* LaInGeS4 (space group #4), H_i: HSE transition level above valence band (+1/-1) 1.40 eV, transition level below conduction band (+1/-1) 0.78 eV
* rhombohedral alite (Ca3SiO5), H_i: r2SCAN with HSE06 band edges (remark: The perfect crystal gains by a distortion that a defect or a carrier set off in another calculation, so it is probably unstable at 0 K, and these numbers are for the undistorted form) transition level above valence band (+1/-1) 3.09 eV, transition level below conduction band (+1/-1) 1.73 eV